## Ca9Ge2S8 (space group Cm)
DFT-r2SCAN results
density: 2.82 g/cm³
energy above competing phases: 85 meV/atom
cohesive energy: 4.71 eV/atom

## amorphous germanium-silicon-tellurium-selenium (36 at.% Ge, 27 at.% Si, 21 at.% Te and 16 at.% Se)
r2SCAN+rVV10 results
remark: a learned potential made the glass
density: 4.536 g/cm³
Young's modulus: 46.870 GPa
mean coordination: 3.247
mean bond length: 2.477 Å
formation energy: 0.018 eV/atom

## amorphous Ba8.8O60.9Bi17.1Si13.2
r2SCAN+rVV10 results
remark: a learned potential made the glass
density: 6.04 g/cm³

## La2Ga3Ge (space group P-6m2)
DFT-r2SCAN results
density: 6.58 g/cm³
energy above competing phases: 15 meV/atom
cohesive energy: 4.21 eV/atom
states at Fermi level: 0.41 per eV per atom

## Ca2N2Se (space group C2/c)
DFT-r2SCAN results
density: 3.318 g/cm³
mean distance to the nearest neighbour: 2.018 Å

## Cu2CdSnTe4 (space group I-42m)
r2SCAN+rVV10 results
density: 6.07 g/cm³
energy above competing phases: 12 meV/atom
cohesive energy: 3.13 eV/atom
measured: density = 6.127 g/cm³ (stannite, 300 K, X-ray)

## Fe2Co13 (space group P-1)
DFT-r2SCAN results
density: 8.87 g/cm³
energy above competing phases: 54 meV/atom
cohesive energy: 4.72 eV/atom
states at Fermi level: 0.66 per eV per atom

## Nb2VMo (space group F-43m)
DFT-r2SCAN results
density: 8.565 g/cm³
mean distance to the nearest neighbour: 2.757 Å
lattice constant a: 6.366 Å
mean distance from the V site to its 8 nearest neighbours: 2.757 Å